DFT results

Task: estimate the r2SCAN+rVV10 result for the (11-2) surface of Rb2Pt(CN)4 [P21/c].
Answer: surface formation energy 0.22 J/m^2

Task: estimate the SevenNet-l3i5 (machine-learned potential) result for rhombohedral TiV2CrC4 [R3m, rhombohedral].
Answer: cell volume per atom 9.1 Å^3/atom

Q: What does DFT-HSE06 give for trigonal Rb2Zn2AsP [P-3m1, trigonal] (2/2 SL)?
A: The average electron effective mass is 0.13 mₑ.

Task: estimate the DFT-r2SCAN result for tetragonal Ba2Pd4AuGe3 [P-4m2, tetragonal].
Answer: principal EFG component Vzz at the Ba site 1.54 ×10²¹ V/m², electric field gradient asymmetry η at the barium nucleus 0.75, absolute value of the nuclear quadrupole coupling constant of barium 8.78 MHz and max. NQR freq. (Ba) 4.78 MHz

Q: What does r2SCAN+rVV10 shifted to the HSE06 gap give for C5H12ClN [P21/c]?
A: The direct-transition absorption onset at α = 1 × 10⁴ cm⁻¹ is 4.82 eV, the calculated absorption onset energy minus bandgap is 0.01 eV, the direct-transition absorption onset at α = 10 × 10⁴ cm⁻¹ is 4.86 eV, the direct optical absorption coefficient α at λ = 589 nm is 0.00 per μm and the ideal PCE at 0.5 μm absorber thickness (direct transitions only) is 0.0 %.

Q: What does DFT-r2SCAN give for trigonal ScBeB2 [P-3m1, trigonal]?
A: The shear modulus is 112 GPa and the modulus of elasticity in tension is 271 GPa.

Q: What does DFT-r2SCAN give for orthorhombic FeCoP [Pnma, orthorhombic]?
A: The shear modulus is 107 GPa and the modulus of elasticity in tension is 270 GPa.

Task: estimate the DFT-r2SCAN result for tetragonal TiVSi [I4/mmm, tetragonal].
Answer: elastic stiffness constant C11 197 GPa, elastic stiffness constant C12 189 GPa, elastic stiffness constant C13 96.6 GPa, elastic stiffness constant C33 356 GPa, elastic stiffness constant C44 99.0 GPa and elastic stiffness constant C66 168 GPa

Task: estimate the DFT-r2SCAN result for orthorhombic NbFe2B4 [Immm, orthorhombic].
Answer: color coordinate L* 77, CIELAB a* 0.00, color parameter b* 4 and C*ab 4

Task: estimate the DFT-HSE06 result for Tl2FeCl4 [P21].
Answer: highest Fe on-site moment magnitude within atom-centered spheres 3.47 Bohr magnetons

Task: estimate the r2SCAN, from the optical spectrum result for orthorhombic Sc3PS2 [Immm, orthorhombic].
Answer: ħω_p (Drude) 5.16 eV

Q: What does r2SCAN+rVV10 give for amorphous Si61Bi39 oxide (remark: a learned potential made the glass)?
A: The harmonic phonon specific heat at 100 K is 0.167 J/(g K), the harmonic phonon specific heat at 150 K is 0.235 J/(g K), the harmonic phonon specific heat at 200 K is 0.290 J/(g K), the harmonic phonon specific heat at 250 K is 0.335 J/(g K), the harmonic phonon specific heat at 300 K is 0.371 J/(g K) and the harmonic phonon specific heat at 400 K is 0.423 J/(g K).

Task: estimate the DFT-r2SCAN result for tetragonal Cs4AmO5 [I4, tetragonal].
Answer: per-atom electron population of the occupied Cs(5p) states 5.9, centre of gravity of the occupied Cs 5p states with respect to the top of the valence band -8.23 eV, per-atom electron population of the occupied Am(6d) states 1.7, centre of gravity of the occupied Am 6d states with respect to the top of the valence band -3.08 eV, per-atom electron population of the occupied Am(5f) states 5.8 and centre of gravity of the occupied Am 5f states with respect to the top of the valence band -1.90 eV

Q: What does DFT-r2SCAN give for Ba2Mg6ZnGa [R-3m]?
A: The cell volume per atom is 28.7 Å^3/atom.

Q: What does DFT-r2SCAN give for rhombohedral CsSeF6 [R-3m, rhombohedral]?
A: The average electron effective mass is 6.30 mₑ.

Q: What does r2SCAN+rVV10 give for amorphous silicon-boron-oxygen (85 at.% Si, 5 at.% B and 10 at.% O, mass density 2.318 g cm⁻³) (remark: a learned potential made the glass)?
A: The modulus of elasticity in tension is 112 GPa, the mean bond length is 2.254 Å, the formation energy per atom is -0.137 eV per atom and the calculated pressure is -0.34 GPa.